First-principles data

crystal  space group  theory  result
K2In7Bi  P4mm  r2SCAN+rVV10  unit cell volume (10 atoms) 310.5 Å³
Al31Bi2Sb15As16  C2  HSEsol  unit cell volume (Z = 2) 3296 Å³; volume per atom 25.75 Å³
Cu2GeSb2  I-42d  r²SCAN  unit cell volume (Z = 4) 463.5 Å³
Mg4ZnCdO6  C2  HSE06  unit cell volume (24 atoms) 241.9 Å³; volume per atom 10.08 Å³
B2 RuGa  Pm-3m  vdW-DF-cx  unit cell volume (2 atoms) 26.84 Å³
NbGeO4  Cmmm  r²SCAN  unit cell volume 126.7 Å³; number of atoms in the cell 12
Ca2CoAu3  C2/m  PET-OMat-S (machine-learned potential)  unit cell volume 241.0 Å³; number of atoms in the cell 12
Cr4F11  C2/c  r2SCAN+U  unit cell volume (60 atoms) 807.6 Å³; volume per atom 13.46 Å³
BiCrSe2  P2_1/m  r2SCAN+rVV10  unit cell volume 194.1 Å³; number of atoms in the cell 8
La4TaAs2Te  P2/m  HSE12  unit cell volume (8 atoms) 245.3 Å³; volume per atom 30.66 Å³
Cs2SiAs2  Ibam  r2SCAN+rVV10  unit cell volume 699.2 Å³; number of atoms in the cell 20; volume per atom 34.96 Å³
NaAuF2  R-3m  PET-MAD-S 1.6 (machine-learned potential)  unit cell volume (hexagonal axes, Z = 3) 177.2 Å³
BaSrAuO3  C2/m  r²SCAN  unit cell volume 412.8 Å³; number of atoms in the cell 24
SnSi3Ge4  Cm  PET-MAD-S 1.6 (machine-learned potential)  unit cell volume 369.9 Å³; number of formula units Z 2
rock-salt ZnO  Fm-3m  PBE+D3(BJ)  unit cell volume 79.63 Å³; number of atoms in the cell 8
Ga2CO  P3m1  AM05  unit cell volume (4 atoms) 49.35 Å³; volume per atom 12.34 Å³